DFT results

With r2SCAN+U fit to orders, we obtain for RbCr(SO4)2 (space group P-3) a magnon bandwidth from energy mapping of 2 meV and a Weiss temperature θ from a fit to spin-configuration energies of 8 K.
Calculations on CsMnCl3 (space group Pm-3m) with r2SCAN+U fit to orders yield a magnon bandwidth from energy mapping of 11 meV, a Weiss temperature θ from a fit to spin-configuration energies of -133 K, a spin-wave velocity (total-energy mapping) of 4.9 km/s and a T_N^MF (total-energy mapping) of 106 K. In the lab, CsMnCl3 (trigonal, R-3m) shows a Curie-Weiss temperature of -145 K.
With r2SCAN+U fit to orders, we obtain for CoCl2 (space group I-42d) a magnon bandwidth from energy mapping of 16 meV, a Weiss temperature θ from a fit to spin-configuration energies of -88 K, a spin-wave velocity (total-energy mapping) of 6.2 km/s and a T_N^MF (total-energy mapping) of 89 K. In the lab, CoCl2 (CdCl2 type, R-3m) shows a Curie-Weiss temperature of 38.1 K (magnetic susceptibility).
With r2SCAN+U fit to orders, we obtain for Ca2MnFeO5 (space group Pnma) a magnon bandwidth from energy mapping of 76 meV, a Weiss temperature θ from a fit to spin-configuration energies of -549 K, a spin-wave velocity (total-energy mapping) of 24.0 km/s and a T_N^MF (total-energy mapping) of 592 K.
With r2SCAN+U fit to orders, we obtain for BaFe4O7 (space group P312) a magnon bandwidth from energy mapping of 134 meV, a Weiss temperature θ from a fit to spin-configuration energies of -1172 K, a spin-wave velocity (total-energy mapping) of 29.9 km/s and a T_N^MF (total-energy mapping) of 1109 K.
With r2SCAN+U fit to orders, we obtain for LiMn2F6 (space group P1) a magnon bandwidth from energy mapping of 65 meV, a Weiss temperature θ from a fit to spin-configuration energies of 177 K, a spin-wave velocity (total-energy mapping) of 5.4 km/s and a T_N^MF (total-energy mapping) of 291 K.
Calculations on K2NiPdF6 (space group P4/mbm) with r2SCAN+U fit to orders yield a magnon bandwidth from energy mapping of 240 meV, a Weiss temperature θ from a fit to spin-configuration energies of -688 K, a spin-wave velocity (total-energy mapping) of 51.1 km/s and a T_N^MF (total-energy mapping) of 792 K.
Calculations on CsCoF4 (space group P4/mbm) with r2SCAN+U fit to orders yield a magnon bandwidth from energy mapping of 53 meV, a Weiss temperature θ from a fit to spin-configuration energies of -419 K, a spin-wave velocity (total-energy mapping) of 21.6 km/s and a T_N^MF (total-energy mapping) of 406 K.
Calculations on spinel CdCr2S4 (transition: Curie) with r2SCAN fit to orders yield a magnon bandwidth from energy mapping of 65 meV and a spin stiffness D (fit to magnetic orderings) of 45 meV Å².
With r2SCAN fit to orders, we obtain for LuVO3 (space group Pnma) a magnon bandwidth from energy mapping of 62 meV, a Weiss temperature θ from a fit to spin-configuration energies of 133 K and a spin stiffness D (fit to magnetic orderings) of 87 meV Å². In the lab, it shows a Curie-Weiss temperature of -250 K.
With r2SCAN+U fit to orders, we obtain for Rb2FeF6 (space group I4/mmm) a magnon bandwidth from energy mapping of 2 meV, a Weiss temperature θ from a fit to spin-configuration energies of 4 K and a spin stiffness D (fit to magnetic orderings) of 3 meV Å².